DFT results

compound; symmetry; case; functional; lattice thermal conductivity in its best direction at 600 K by the Boltzmann equation in r2SCAN [W/(m K)]; mean lattice thermal conductivity with one isotope of each element at 600 K by the Boltzmann equation in r2SCAN [W/(m K)]; share of the heat-carrying phonons' scattering that is by four-phonon collisions at 600 K by the Boltzmann equation in r2SCAN [%]; free path beyond which half of the heat is carried at 600 K by the Boltzmann equation in r2SCAN [nm]
ZrO₂ (zirconium oxide); Pbcn, orthorhombic; temperature: 600; r2SCAN; 4.80; 4.11; 8; 6.4